amorphous Si21.4Al19O36.4N23.3; r2SCAN+rVV10 (remark: a learned potential made the glass; this method failed its lab check; its conductivities tend to be low); κ_AF at 300 K: 1.28 W m-1 K-1; 300 K thermal diffusivity: 0.584 mm²/s
monoclinic AlNi [C2/m, no. 12]; r2SCAN meta-GGA; Ni-3d N(E_F) per eV per Ni atom: 0.44; Al-3p N(E_F) per eV per Al atom: 0.20